r²SCAN run on B3 beryllium telluride finished: mean atomic volume = 23 A^3/atom
r²SCAN+rVV10 with HSE06 band edges run on monolayer HfSe2 stacked on monolayer MoTeSe finished: conduction-band edge of HfSe2 above that of MoTeSe = -0.555 eV
r²SCAN+rVV10 with HSE06 band edges run on CuAu-ordered InAlAs2 (P-4m2), As on In's site, in the growth that favours it most (remark: further charges may be stable) finished: defect formation energy at the valence band maximum (q = +2) = 0.34 eV, defect formation energy at the valence band maximum (q = +1) = 0.63 eV, defect formation energy at the valence band maximum (q = 0) = 1.34 eV
r²SCAN run on CrPt6Cu5 (Immm) finished: calculated band gap with SOC = 0.00 eV
r²SCAN run on tetragonal Ag3 Mg1 Sr2 Zn4 (P-4m2) finished: number of 4d electrons per silver atom in filled states = 9.9, E_F-referenced center of mass of the occupied Ag 4d partial DOS = -5.16 eV, number of 3d electrons per zinc atom in filled states = 10, E_F-referenced center of mass of the occupied Zn 3d partial DOS = -7.47 eV
PET-OMat-S (machine-learned potential) run on tetragonal Co4 Cu1 In5 (P4/mmm) finished: lowest q = 0 optical phonon frequency ν_opt (minus sign if imaginary) = 48.11 cm-1
PBEsol run on IrRh3 (Pm-3m) finished: λ_e-ph = 0.394, electronic mean free path at T = 300 K = 7.322 nm
r²SCAN+rVV10 run on trigonal Br6 Cd1 Cs1 Ir1 (P312) finished: electron effective mass m_n* (density of states) = 10 m0, effective conduction band density of states (300 K) = 8e+20 per cm³, energy distance from the lowest conduction band to the next = 0.03 eV, effective mass of holes = 6.0 m0, valence-band density-of-states effective mass = 9.9 m0, effective density of states in the valence band at 300 K = 7.8e+20 per cm³
r²SCAN run on Ti4CN3 (P2/c) finished: unscreened free-electron (Drude) plasma energy = 5.18 eV, minimum Drude plasma frequency over polarization directions = 3.25 eV, energy of the lowest plasmon mode = 2.17 eV, spectral width of the transmission window above the plasmon = 0.00 eV, localized surface plasmon resonance quality factor −ε_1/ε_2 at 633 nm = 1.4, solar absorptivity of the opaque material = 36 %
r²SCAN+rVV10 with HSE06 band edges run on tetragonal Cl4 I2 Rb2 Se1 (I4/m), S-for-Cl substitution finished: number of singly occupied orbitals in the +1 charge state = 0.00, number of singly occupied orbitals in the 0 charge state = 1, number of singly occupied orbitals in the -1 charge state = 0.00
r²SCAN run on tetragonal Al4 Pt3 Ru1 Y2 (P-4m2) (remark: metallic, and in good metals electrons carry most of the heat) finished: bulk/shear modulus ratio = 3.38, compressional wave velocity = 4.65 km/s, shear wave velocity = 2.14 km/s, Debye sound velocity v_D = 2.41 km/s, Debye temp. = 273 K, lower limit of lattice thermal conductivity = 0.72 W/(m·K)
LDA run on CoS2 (Pa-3) finished: elastic stiffness constant C33 = 352 GPa, elastic stiffness constant C44 = 85.0 GPa, elastic stiffness constant C66 = 85.0 GPa
r²SCAN+rVV10 run on Cmc21 BaMgF4(010) on I-42d AgAlS2(101) finished: W_sep = 0.502 J/m², shortest interatomic distance across the interface = 1.74 angstrom, interfacial dipole energy = -0.466 eV
r²SCAN run on orthorhombic Bi2 La2 O12 Ti3 (Fmm2) finished: modulus of elasticity in shear = 67.3 GPa, Young's modulus E = 165 GPa, Poisson ratio = 0.22, ρ = 7.01 g/cm^3, bulk modulus (K) = 96.7 GPa, universal anisotropy index (5G_V/G_R + K_V/K_R − 6) = 0.47
r²SCAN run on tetragonal Co1 Ga4 Pt3 Y2 (P-4m2) finished: elastic constant C11 = 135 GPa, elastic constant C12 = 119 GPa, elastic constant C13 = 118 GPa, elastic constant C33 = 177 GPa, elastic constant C44 = 41.9 GPa, elastic constant C66 = 38.7 GPa
r²SCAN+rVV10 run on a-Ge-Se-S (34 at.% Se and 28 at.% S, balance Ge) (remark: a learned potential made the glass; its conductivities tend to be high) finished: Cahill-Pohl minimum thermal conductivity at 300 K = 0.34 W/(m·K), κ_min (Cahill-Pohl, high-T limit) = 0.34 W/(m·K), speed of sound (longitudinal) = 2.68 km/s, transverse sound velocity v_t = 1.51 km/s